Calculated properties

At the r²SCAN level, La2RuAg [Amm2] shows a per-atom electron population of the occupied La(5d) states of 2.2, a DOS-weighted average of E − EF over occupied La 5d states of -2.00 eV, a per-atom electron population of the occupied La(4f) states of 0.2, a DOS-weighted average of E − EF over occupied La 4f states of -1.77 eV, a per-atom electron population of the occupied Ru(4d) states of 7.4 and a DOS-weighted average of E − EF over occupied Ru 4d states of -1.99 eV.
According to r2SCAN+rVV10 shifted to the HSE06 gap, Cl2F4SnTl2 [C2/m] has a photon energy hν at the 1 per micron onset of direct absorption of 4.80 eV, a theoretical absorption threshold measured from the band-gap energy of 0.44 eV, a photon energy hν at the 10 per micron onset of direct absorption of 5.17 eV, an optical absorption coefficient for vertical transitions at a wavelength of 589 nm of 0.00 per μm and a maximum theoretical PV efficiency for a 0.5-micrometer-thick absorber (direct absorption only) of 0.0 %.
At the HSE06 level, the (01-12) surface of CdS [R3m] (top layer half a layer of S, then Cd, from the bulk band edges) shows a surface EA of 5.01 eV. As measured, CdS (P63mc) has a surface electron affinity of 4.5 eV (n-type).
At the r²SCAN level, Ac2CFe2Si2 [C2/m] shows a net magnetization of 0.00 μB per atom.
According to PET-OMat-S (machine-learned potential), RuCo3NiAg3 [P1] has a speed of sound (shear waves, polycrystal) of 2.233 km/s and a Debye temperature from elastic constants of 310.8 K.
According to r2SCAN+U, F5Mn6O7 [Cm] has a second-order elastic constant C11 of 170 GPa, a second-order elastic constant C12 of 56.6 GPa, a second-order elastic constant C13 of 103 GPa, a second-order elastic constant C22 of 449 GPa, a second-order elastic constant C23 of 74.5 GPa and a second-order elastic constant C33 of 207 GPa.
According to r2SCAN and r2SCAN+rVV10, anorpiment (As2S3) has an ε(0) of 8.1. Experiment gives As2S3 (amorphous) a static permittivity of 8.1 (10^3-10^6 Hz).
According to r²SCAN, WMn2B [Cmcm] has a second-order elastic constant C44 of 176 GPa, a second-order elastic constant C55 of 211 GPa and a second-order elastic constant C66 of 225 GPa.
At the HSE06+SOC level, Na2PdSe2 [Cmc21] shows an undoped Seebeck coefficient α at 900 K (scattering rate ∝ DOS) of -478 uV/K.
According to r²SCAN, the (100) surface of Co3Ga [Pmmn] (ending in Co3Ga over Co3Ga) has a mean of the two principal surface stresses (tension positive) of 3.0 N/m.
At the r2SCAN+U and HSE06 level, FeO24P6W3 [P1] shows a frequency of the strongest IR mode of 873 1/cm, an infrared intensity IIR of the strongest IR-active phonon of 4015 km/mol, a combined IR intensity of all vibrational modes of 48455 km/mol and a largest ωLO among the polar modes of 1291 1/cm.
At the HSE06 level, NaFeF3 [Cmcm] shows a theoretical minimum direct energy gap of 4.08 eV.